First-principles data

According to r2SCAN, Cr4La3SrO12 [Cm, no. 8] has an energy above the convex hull of 0.0 meV per atom, an atomization energy per atom of 6.15 eV/atom, a DOS(EF) of 0.26 per eV per atom, an unenhanced Sommerfeld coefficient γ of 12.0 mJ/(mol K²) and a density ρ of 6.51 g/cc.

At the r2SCAN level, MgNi2Ga3 [Cmcm] shows an energy above the convex hull of 80 meV per atom, an atomization energy per atom of 3.56 eV/atom, a DOS(EF) of 0.40 per eV per atom, an unenhanced Sommerfeld coefficient γ of 5.64 mJ/(mol K²) and a density ρ of 6.53 g/cc.

According to r2SCAN, V2TiP [Cmcm, no. 63] has an energy above the convex hull of 50 meV per atom, an atomization energy per atom of 5.19 eV/atom, a DOS(EF) of 0.51 per eV per atom, an unenhanced Sommerfeld coefficient γ of 4.84 mJ/(mol K²) and a density ρ of 5.48 g/cc.

According to r2SCAN, Pt2Pd7 [P-31m, no. 162] has an energy above the convex hull of 7 meV per atom, an atomization energy per atom of 4.47 eV/atom, a DOS(EF) of 1.48 per eV per atom, an unenhanced Sommerfeld coefficient γ of 31.41 mJ/(mol K²), a density ρ of 13.93 g/cc and a heat of formation with spin-orbit effects included of -0.021 eV/atom.